MoPt2Ge2Si (Pmc21) by r2SCAN meta-GGA => energy above the convex hull 1 meV atom⁻¹, E_coh 5.37 eV/atom, DOS at E_F 0.21 per eV per atom, bare Sommerfeld coefficient 3.00 mJ/(mol K²), D_calc 11.74 g/cm^3, formation energy E_f calculated with spin–orbit coupling (SOC) -0.448 eV/atom
LaCo2Al (R-3m, #166) by PBEsol+DMFT => electronic specific heat coefficient 26.096 mJ/(mol K²)
SrPdAs (I4_1md, #109) by r2SCAN meta-GGA => energy above the convex hull 0.0 meV atom⁻¹, E_coh 4.00 eV/atom, DOS at E_F 0.39 per eV per atom, bare Sommerfeld coefficient 2.76 mJ/(mol K²), D_calc 6.36 g/cm^3
SrMg2In (Cmcm) by r2SCAN meta-GGA => energy above the convex hull 57 meV atom⁻¹, E_coh 2.17 eV/atom, DOS at E_F 0.58 per eV per atom, bare Sommerfeld coefficient 5.44 mJ/(mol K²), D_calc 3.51 g/cm^3
Mg16Zn12Sn (Cm, #8) by r2SCAN meta-GGA => energy above the convex hull 58 meV atom⁻¹, E_coh 1.74 eV/atom, DOS at E_F 0.32 per eV per atom, bare Sommerfeld coefficient 22.0 mJ/(mol K²), D_calc 4.03 g/cm^3, formation energy E_f calculated with spin–orbit coupling (SOC) -0.072 eV/atom
LaPd2GaGe (P4/nmm), (100) surface, 4.3 Å film by PBEsol+DMFT => electronic specific heat coefficient 8.240 mJ/(mol K²)
BaFe2Se3 (Pm) by r2SCAN+rVV10 => phonon entropy S_ph(50 K) 40.8 J/(mol K), phonon entropy S_ph(100 K) 97.8 J/(mol K), phonon entropy S_ph(200 K) 181.8 J/(mol K), phonon entropy S_ph(298 K) 237.0 J/(mol K), phonon entropy S_ph(600 K) 339.0 J/(mol K), phonon entropy S_ph(1000 K) 414.6 J/(mol K)
AlIn2N3 (Imm2) by r2SCAN meta-GGA => softest optical mode frequency at q = 0 (negative if unstable) 111.5 cm-1, mean coefficient of linear thermal expansion at T = 300 K 3.569 ×10⁻⁶ K⁻¹, Grüneisen constant γ at 300 K 0.786, constant-pressure heat capacity at 300 K 108.54 J/(mol K), entropy at 298.15 K 108.66 J/(mol K)
lead metaniobate (PbNb2O6) (Pbcn, #60) by r2SCAN, harmonic, at constant volume => constant-volume heat capacity at 298 K (r2SCAN, harmonic approximation) 174.6 J/(mol K)
IrRhZnGa (F-43m) by PBEsol+DMFT => electronic specific heat coefficient 2.504 mJ/(mol K²)
FeGaAl (Pmmm, #47) by r2SCAN+DMFT at 600 K with a fixed double counting => magnetic-ion contribution to the states at the poorer edge of the DMFT gap (0 if there is no gap or a wide band sets it) 0.00 %, electronic heat capacity coefficient by DMFT 12.87 mJ/(mol K²)
Y2BiO2 (I4/mmm, #139) by r2SCAN meta-GGA => energy above the convex hull 0.0 meV atom⁻¹, E_coh 6.18 eV/atom, DOS at E_F 0.12 per eV per atom, bare Sommerfeld coefficient 1.40 mJ/(mol K²), D_calc 6.89 g/cm^3, formation energy E_f calculated with spin–orbit coupling (SOC) -2.941 eV/atom; vs lab value: Sommerfeld coefficient 2.71 mJ/(mol K²) (polycrystal, nominal x = 1.6 sample, normal state at 1000 Oe, specific heat)
NiScON (P4/mmm, #123) by r2SCAN meta-GGA => phonon entropy S_ph(50 K) 2.0 J/(mol K), phonon entropy S_ph(100 K) 14.0 J/(mol K), phonon entropy S_ph(200 K) 45.6 J/(mol K), phonon entropy S_ph(298 K) 74.0 J/(mol K), phonon entropy S_ph(600 K) 135.2 J/(mol K), phonon entropy S_ph(1000 K) 184.4 J/(mol K)
Ta3Au2 (I4/mmm, #139) by r2SCAN meta-GGA => energy above the convex hull 0.0 meV atom⁻¹, E_coh 6.31 eV/atom, DOS at E_F 0.62 per eV per atom, bare Sommerfeld coefficient 7.35 mJ/(mol K²), D_calc 17.72 g/cm^3, formation energy E_f calculated with spin–orbit coupling (SOC) -0.195 eV/atom
Ti2TaCo3 (P4/mmm, #123) by r2SCAN meta-GGA => energy above the convex hull 6 meV atom⁻¹, E_coh 5.59 eV/atom, DOS at E_F 0.62 per eV per atom, bare Sommerfeld coefficient 8.76 mJ/(mol K²), D_calc 9.15 g/cm^3, formation energy E_f calculated with spin–orbit coupling (SOC) -0.337 eV/atom
La6Al2NO (Fm-3m) by DFT (PBEsol) => softest optical mode frequency at q = 0 (negative if unstable) 41.34 cm-1, mean coefficient of linear thermal expansion at T = 300 K 8.367 ×10⁻⁶ K⁻¹, Grüneisen constant γ at 300 K 1.151, constant-pressure heat capacity at 300 K 239.5 J/(mol K), entropy at 298.15 K 373.9 J/(mol K)
CdInSbTe (R3m, #160) by r2SCAN+rVV10 => phonon entropy S_ph(50 K) 38.8 J/(mol K), phonon entropy S_ph(100 K) 84.0 J/(mol K), phonon entropy S_ph(200 K) 144.8 J/(mol K), phonon entropy S_ph(298 K) 183.2 J/(mol K), phonon entropy S_ph(600 K) 251.6 J/(mol K), phonon entropy S_ph(1000 K) 302.4 J/(mol K)
Sr2AuZn3Sn4 (P-4m2) by r2SCAN meta-GGA => energy above the convex hull 19 meV atom⁻¹, E_coh 2.88 eV/atom, DOS at E_F 0.27 per eV per atom, bare Sommerfeld coefficient 6.5 mJ/(mol K²), D_calc 7.06 g/cm^3, formation energy E_f calculated with spin–orbit coupling (SOC) -0.437 eV/atom
Ba5Au2N2 (C2/m, #12) by r2SCAN+rVV10 => energy above the convex hull 60 meV atom⁻¹, E_coh 3.80 eV/atom, DOS at E_F 0.28 per eV per atom, bare Sommerfeld coefficient 5.85 mJ/(mol K²), D_calc 6.10 g/cm^3, formation energy E_f calculated with spin–orbit coupling (SOC) -0.644 eV/atom
Ag2Zn5 (R-3m) by r2SCAN meta-GGA => energy above the convex hull 70 meV atom⁻¹, E_coh 1.84 eV/atom, DOS at E_F 0.20 per eV per atom, bare Sommerfeld coefficient 3.29 mJ/(mol K²), D_calc 8.56 g/cm^3
Pt7Cu3 (C2/m, #12) by r2SCAN meta-GGA => energy above the convex hull 19 meV atom⁻¹, E_coh 5.28 eV/atom, DOS at E_F 0.73 per eV per atom, bare Sommerfeld coefficient 17.3 mJ/(mol K²), D_calc 18.12 g/cm^3, formation energy E_f calculated with spin–orbit coupling (SOC) -0.119 eV/atom
Y6FeSe2 (P-62m, #189) by r2SCAN meta-GGA => energy above the convex hull 153 meV atom⁻¹, E_coh 4.57 eV/atom, DOS at E_F 0.61 per eV per atom, bare Sommerfeld coefficient 13.05 mJ/(mol K²), D_calc 5.50 g/cm^3
ruthenium monosilicide (RuSi) (Cmcm, #63), with the lattice vectors of PtSi by PBEsol+DMFT => electronic specific heat coefficient 5.582 mJ/(mol K²)
ordered Ga0.5Al0.5O (R-3m, #166) by r2SCAN meta-GGA => energy above the convex hull 97 meV atom⁻¹, E_coh 5.44 eV/atom, DOS at E_F 0.01 per eV per atom, bare Sommerfeld coefficient 0.04 mJ/(mol K²), D_calc 5.19 g/cm^3